Compound & Symmetry & System & Theory & Remark & Result & lab value \\
\hline
W$_2$ZrHfGe$_2$ & I4mm & - & hybrid DFT (HSE06) & without LO-TO splitting & highest optical phonon frequency at Γ 260 1/cm & - \\
Ag2MgSiSe3S & Cm & Sr on Ag's site & hybrid DFT (HSE06) & - & charge-state transition level (+1/0) referenced to the VBM 1.86 eV; charge-state transition level (+1/0) under the CBM 0.04 eV & - \\
K$_6$OBr$_4$ & R$\bar{3}$c & - & r2SCAN+rVV10 & - & average volume per atom 31.3 Å³ per atom & - \\
MoGeO$_2$ & C2/m & -3% biaxial strain in the (010) plane, other dimensions held & PBEsol+DMFT & - & largest persistent d-electron local moment in the paramagnet 0.102 μ_B; largest instantaneous d-shell magnetic moment 1.618 μ_B; mass enhancement m*/m 1.111 & - \\
corundum (aluminum oxide) & - & - & vdW-DF-cx & - & E$_{form}$ -3.18 eV atom⁻¹ & formation enthalpy -1675.7 kJ/mol (α) \\
BiSc$_2$Sb & P3m1 & 4 + 4 superlattice & hybrid DFT (HSE06) & - & calculated E$_{gap}$ 0.00 eV & - \\
Zn$_4$Ni$_3$Mn & Immm & - & DFT (r2SCAN) & - & calculated E$_{gap}$ 0.00 eV & - \\
La2Ir4CuSn3 & P-4m2 & - & DFT (r2SCAN) & - & avg. Bader charge (La) 1.66 e; avg. Bader charge (Ir) -1.21 e; avg. Bader charge (Cu) 0.06 e; avg. Bader charge (Sn) 0.49 e & - \\
Ni$_6$Ge$_2$Si & P$\bar{6}$2m & +2% biaxial strain in the (0001) plane & DFT (PBEsol) & - & a-axis lattice constant 6.497 Å; c lattice constant 2.780 Å; density 8.586 g/cm^3; ⟨d$_{NN}$⟩ 2.346 Å; minimum first-shell distance around Ni 2.299 Å; distance from Ni to its farthest first-shell neighbor 2.780 Å & - \\
ZnLaPO & P4/nmm & - & hybrid DFT (HSE06) & - & calculated E$_g$^dir 1.43 eV; calculated E$_g$^SOC 1.40 eV & band gap 1.5 eV (approximate) \\
Cs5AgF6 & C2/m & - & DFT (r2SCAN) & - & energy above the hull (EAH) 52 meV atom⁻¹; cohesive energy 3.50 eV atom⁻¹; density 4.83 g/cm^3 & - \\
Ba$_5$TeSe$_4$ & Immm & valence-band holes & HSE06 with spin–orbit coupling & - & maximum power factor divided by relaxation time at 300 K 7.2 ×10¹⁰ W/(m K² s); maximum power factor divided by relaxation time at 600 K 20 ×10¹⁰ W/(m K² s); maximum power factor divided by relaxation time at 900 K 30 ×10¹⁰ W/(m K² s) & - \\
A15 AuV$_3$ & - & - & DFT (r2SCAN) & In frozen waves, with the same functional and other k-points, the mode nearest to the one at 182 cm⁻¹ lies at 195, so that frequency is doubtful & pressure shift rate of the highest-frequency vibrational mode 2.6 cm-1/GPa; Grueneisen coefficient of the highest-lying vibrational mode 1.48; minimum phonon Gruneisen parameter with a low-frequency cutoff of 50 cm-1 1.3; incompressibility 159 GPa & - \\
GaGeIO$_6$ & P312 & - & DFT (r2SCAN) & doubtful: two programs disagree under PBEsol & lowest Γ-point phonon frequency excluding acoustic modes (imaginary reported as negative) -80.15 1/cm & - \\
C$_{12}$H$_6$N$_2$O$_2$S & P2$_1$/c & at 2 GPa & r2SCAN+D4 & - & average electron effective mass 4.09 m₀ & - \\
Cu$_2$Pt$_2$Co & R3m & - & EAM (force field) & - & elastic constant C$_{44}$ 44.70 GPa; ν$_{VRH}$ 0.371; longitudinal sound speed in the polycrystalline material 3.999 km/s; aggregate shear-wave velocity V$_S$ 1.809 km/s; Debye temperature (elastic) 261.1 K & - \\
Sr2CaWO6 & P21/c & holes & HSE06 with spin–orbit coupling & The holes are so heavy that they may hop rather than move in bands, which the calculation assumes & maximum power factor divided by relaxation time at 300 K 12 ×10¹⁰ W/(m K² s) & - \\
pyrochlore V$_2$Lu$_2$O$_7$ & - & at 9 GPa & DFT (PBEsol) & - & calculated E$_{gap}$ 0.00 eV & - \\
BeBi & Pmma & - & optB86b-vdW & - & E$_{form}$ 0.22 eV atom⁻¹ & - \\
CrLaGeO$_5$ & Pbam & - & r2SCAN+U & - & E$_{form}$ -2.75 eV atom⁻¹ & - \\
CrZr3(P2O7)4 & P1 & (010) surface & DFT (r2SCAN) & - & γ$_{surf}$ 0.84 J m-2 & - \\
2H-tungsten diselenide & - & arsenic atom occupying a tungsten lattice site (As$_{\mathrm{W}}$), in the growth that favours it most & r2SCAN+rVV10 with HSE06 band edges & further charges may be stable & formation energy for E$_F$ in the middle of the band gap 2.65 eV & - \\
AlCd$_2$AgS$_4$ & I$\bar{4}$2m & cadmium-on-aluminum antisite defect (Cd$_{\mathrm{Al}}$) & hybrid DFT (HSE06) & further charges may be stable & charge-state transition level (+1/0) referenced to the VBM 0.02 eV; charge-state transition level (+1/0) under the CBM 2.45 eV; charge-state transition level (0/-1) referenced to the VBM 0.44 eV; charge-state transition level (0/-1) under the CBM 2.03 eV & - \\
Sn$_3$Te$_4$ & R$\bar{3}$m & - & r2SCAN+rVV10 & - & N(E$_F$) including spin-orbit coupling 0.55 per eV per atom & - \\
melt-quenched amorphous 34.2Al$_2$O$_3$–38.9ZrO$_2$–26.8HfO$_2$ (mol%) & - & - & r2SCAN with HSE06's shift & a learned potential made the glass & calculated E$_g$ (Tauc) 5.388 eV; refractive index at 633 nm 1.948 & - \\
(11$\bar{2}$0) BaGe$_7$P$_{12}$ surface & R$\bar{3}$ & terminated by P over P and BaGe, from the bulk band edges & hybrid DFT (HSE06) & - & E$_{vac}$ − E$_{VBM}$ 5.15 eV & - \\
Sn$_4$As$_3$P & P4/mmm & - & DFT (r2SCAN) & - & volume-normalised absorption cross-section of a small spherical particle in water over 400–700 nm 7.0 μm²/μm³; volume-normalised absorption cross-section of a small spherical particle in water over 700–1350 nm 4.7 μm²/μm³ & - \\
RbCsTeF$_6$ & P3 & neutral missing fluorine atom (V$_{\mathrm{F}}$) (4-fold site), 27-atom cell & DFT (r2SCAN) & doubtful & calculated largest energy gap near the Fermi level 2.112 eV & - \\
SrFI/HfNI vdW heterojunction & - & - & r2SCAN+rVV10 with HSE06 band edges & this method failed a lab check: barrier for holes & valence band step from SrFI to HfNI 2.00 eV & - \\
ScPSe$_2$S$_2$ & P$\bar{1}$ & - & r2SCAN+rVV10 & - & exfoliation energy per unit area 14.9 meV Å⁻²; E$_{exf}$ per atom 52 meV atom⁻¹; ionization potential of the 2D sheet 6.41 eV; electron affinity E$_{EA}$ of the free-standing monolayer 4.50 eV & - \\
cubic ZrO$_2$ (110)/trigonal SrMg$_2$As$_2$ (10$\bar{1}$1) interface & - & - & r2SCAN+rVV10 & - & work of separation W$_{sep}$ 0.95 J m-2; shortest nearest-neighbor distance across the interface 1.95 Å; dipole potential step across the interface -0.26 eV & - \\
tin selenohypodiphosphate & P2$_1$/c & - & AMSET without the carriers' screening of phonons (r2SCAN's bands fitted to HSE06's, with spin-orbit coupling) & - & POP share of the total hole scattering rate at 600 K (pure crystal) 96 %; AMSET p-type PF_best/PF_worst at 600 K and the optimal doping for the best axis 2.3; p-type PF_max (AMSET, best axis, 600 K) 5.0 μW/(cm K²); p-type conductivity at p = 10¹⁹ cm⁻³ and 600 K (AMSET) 6 S/cm; hole mobility at p = 10¹⁹ cm⁻³ and 600 K (AMSET) 4 cm² V⁻¹ s⁻¹ & - \\